Calculated properties

PBEsol+DMFT run on Sc2PdSb3 (P-4m2) finished: electronic heat capacity coefficient γ = 7.878 mJ/(mol K²)
r2SCAN meta-GGA run on BaAu9Zn3 (C2/m) finished: energy above hull = 33 meV/atom, cohesive energy = 3.18 eV/atom, states at Fermi level = 0.28 per eV per atom, unenhanced Sommerfeld coefficient = 8.6 mJ/(mol K²), density = 14.43 g/cm³, formation energy with spin-orbit coupling = -0.313 eV/atom
r2SCAN meta-GGA run on KMgBO3 (P213) finished: vibrational entropy (50 K) = 7.2 J/(mol K), vibrational entropy (100 K) = 29.4 J/(mol K), vibrational entropy (200 K) = 75.0 J/(mol K), vibrational entropy (298 K) = 112.2 J/(mol K), vibrational entropy (600 K) = 194.4 J/(mol K), vibrational entropy (1000 K) = 264.0 J/(mol K)
r2SCAN meta-GGA run on BaCu8As4 (I4/m) finished: energy above hull = 0.0 meV/atom, cohesive energy = 3.71 eV/atom, states at Fermi level = 0.29 per eV per atom, unenhanced Sommerfeld coefficient = 9.0 mJ/(mol K²), density = 7.33 g/cm³